Calculated properties

| Compound | Space group | Method | Result |
|---|---|---|---|
| SrRhZn3 | C2/m | r2SCAN | elastic stiffness C44 40.9 GPa; elastic stiffness C55 12.3 GPa; elastic stiffness C66 13.1 GPa; elastic stiffness C15 -9.8 GPa; elastic stiffness C25 8.5 GPa; elastic stiffness C35 8.5 GPa |
| CrSi$_2$Y | Cmcm | r2SCAN | elastic stiffness C11 164 GPa; elastic stiffness C12 61.4 GPa; elastic stiffness C13 46.9 GPa; elastic stiffness C22 210 GPa; elastic stiffness C23 74.8 GPa; elastic stiffness C33 164 GPa |
| ordered CoGa$_{0.75}$Al$_{0.25}$ | P4/mmm | r2SCAN | elastic stiffness C11 254 GPa; elastic stiffness C12 151 GPa; elastic stiffness C13 138 GPa; elastic stiffness C33 322 GPa; elastic stiffness C44 130 GPa; elastic stiffness C66 141 GPa |
| As$_2$GaKO$_7$ | P$\bar{1}$ | r2SCAN | elastic stiffness C45 -4.5 GPa; elastic stiffness C46 -3.9 GPa; elastic stiffness C56 -0.2 GPa |
| Au3O4 | P21/c | r2SCAN | elastic stiffness C44 43.7 GPa; elastic stiffness C55 32.5 GPa; elastic stiffness C66 32.0 GPa; elastic stiffness C15 -7.3 GPa; elastic stiffness C25 -14.3 GPa; elastic stiffness C35 -17.2 GPa |
| lead titanate (PbTiO$_3$) | P2/c | r2SCAN | elastic stiffness C46 2.8 GPa |
| Ba$_4$MgO$_{12}$Sb$_3$ | Im$\bar{3}$m | r2SCAN | elastic stiffness C11 240 GPa; elastic stiffness C12 83.5 GPa; elastic stiffness C44 95.4 GPa |
| cesium permanganate (CsMnO$_4$) | Pnma | r2SCAN | elastic stiffness C44 2.9 GPa; elastic stiffness C55 8.0 GPa; elastic stiffness C66 9.5 GPa |
| AsCaRh$_6$Si$_3$ | P$\bar{6}$m2 | r2SCAN | elastic stiffness C11 311 GPa; elastic stiffness C12 130 GPa; elastic stiffness C13 159 GPa; elastic stiffness C33 284 GPa; elastic stiffness C44 99.7 GPa |
| Cs$_2$Pd$_3$Se$_4$ | Fmmm | r2SCAN+rVV10 | elastic stiffness C44 11.4 GPa; elastic stiffness C55 5.7 GPa; elastic stiffness C66 14.3 GPa |
| Rh$_4$Sr$_3$Zn$_2$ | C2/m | r2SCAN | elastic stiffness C11 102 GPa; elastic stiffness C12 35.0 GPa; elastic stiffness C13 51.5 GPa; elastic stiffness C22 153 GPa; elastic stiffness C23 67.9 GPa; elastic stiffness C33 125 GPa |
| cristobalite-type boron arsenate | - | r2SCAN | elastic stiffness C11 126 GPa; elastic stiffness C12 -14.6 GPa; elastic stiffness C13 50.1 GPa; elastic stiffness C33 124 GPa; elastic stiffness C44 56.5 GPa; elastic stiffness C66 42.1 GPa |
| CaF$_6$Se | R$\bar{3}$ | r2SCAN | elastic stiffness C15 -7.3 GPa |
| MnNbVSe4 | Cm | r2SCAN | elastic stiffness C11 114 GPa; elastic stiffness C12 33.6 GPa; elastic stiffness C13 35.6 GPa; elastic stiffness C22 110 GPa; elastic stiffness C23 35.6 GPa; elastic stiffness C33 112 GPa |
| Cu2Au6Ge | C2/m | r2SCAN | elastic stiffness C11 150 GPa; elastic stiffness C12 138 GPa; elastic stiffness C13 119 GPa; elastic stiffness C22 173 GPa; elastic stiffness C23 131 GPa; elastic stiffness C33 155 GPa |
| SrCu2Al5 | Immm | r2SCAN | elastic stiffness C44 58.8 GPa; elastic stiffness C55 56.7 GPa; elastic stiffness C66 73.2 GPa |
| Co$_3$CuS$_8$Sn$_2$ | Imm2 | r2SCAN | elastic stiffness C11 151 GPa; elastic stiffness C12 44.9 GPa; elastic stiffness C13 55.7 GPa; elastic stiffness C22 173 GPa; elastic stiffness C23 68.1 GPa; elastic stiffness C33 146 GPa |
| CoGe$_3$Zr$_4$ | Pm | r2SCAN | elastic stiffness C11 260 GPa; elastic stiffness C12 79.0 GPa; elastic stiffness C13 75.9 GPa; elastic stiffness C22 202 GPa; elastic stiffness C23 113 GPa; elastic stiffness C33 202 GPa |
| Mo2PdPt3 | Pmm2 | r2SCAN | elastic stiffness C44 179 GPa; elastic stiffness C55 88.2 GPa; elastic stiffness C66 169 GPa |
| GePtSe | P2$_1$3 | r2SCAN | elastic stiffness C11 271 GPa; elastic stiffness C12 67.8 GPa; elastic stiffness C44 66.2 GPa |
| ordered Ta$_{0.5}$Nb$_{0.5}$Ir$_3$ | P4/mmm | r2SCAN | elastic stiffness C11 678 GPa; elastic stiffness C12 133 GPa; elastic stiffness C13 229 GPa; elastic stiffness C33 579 GPa; elastic stiffness C44 271 GPa; elastic stiffness C66 174 GPa |
| MoIrPt | Imm2 | r2SCAN | elastic stiffness C44 221 GPa; elastic stiffness C55 112 GPa; elastic stiffness C66 212 GPa |
| CaO$_6$TeTi | P312 | r2SCAN | elastic stiffness C11 254 GPa; elastic stiffness C12 123 GPa; elastic stiffness C13 58.0 GPa; elastic stiffness C33 119 GPa; elastic stiffness C44 45.9 GPa; elastic stiffness C15 -15.0 GPa |
| RbCu2TaTe4 | Ama2 | r2SCAN+rVV10 | elastic stiffness C44 14.4 GPa; elastic stiffness C55 13.8 GPa; elastic stiffness C66 1.8 GPa |
| C5H5N2NaO4 | P-1 | r2SCAN+rVV10 | elastic stiffness C45 5.7 GPa; elastic stiffness C46 0.5 GPa; elastic stiffness C56 -1.0 GPa |
| Ge$_2$Se$_6$Si | C2/c | r2SCAN+rVV10 | elastic stiffness C46 3.8 GPa |
| AuIr$_2$La$_6$Ru | R3 | r2SCAN | elastic stiffness C15 -3.9 GPa |
| Al$_3$Ir$_2$NiZr$_3$ | P$\bar{6}$2m | r2SCAN | elastic stiffness C11 255 GPa; elastic stiffness C12 97.4 GPa; elastic stiffness C13 150 GPa; elastic stiffness C33 198 GPa; elastic stiffness C44 105 GPa |
| Ti2V4Al3C3 | C2/c | r2SCAN | elastic stiffness C44 142 GPa; elastic stiffness C55 142 GPa; elastic stiffness C66 121 GPa; elastic stiffness C15 0.5 GPa; elastic stiffness C25 0.5 GPa; elastic stiffness C35 0.3 GPa |
| V3Fe3C | Fd-3m | r2SCAN | elastic stiffness C11 358 GPa; elastic stiffness C12 111 GPa; elastic stiffness C44 103 GPa |
| FeGe$_2$Y | P2$_1$/m | r2SCAN | elastic stiffness C11 163 GPa; elastic stiffness C12 64.4 GPa; elastic stiffness C13 59.1 GPa; elastic stiffness C22 146 GPa; elastic stiffness C23 68.1 GPa; elastic stiffness C33 155 GPa |
| C$_{14}$H$_{20}$CoCuN$_4$O$_{12}$ | P$\bar{1}$ | r2SCAN+rVV10 | elastic stiffness C44 6.2 GPa; elastic stiffness C55 7.0 GPa; elastic stiffness C66 5.4 GPa; elastic stiffness C14 -2.0 GPa; elastic stiffness C15 1.7 GPa; elastic stiffness C16 0.8 GPa |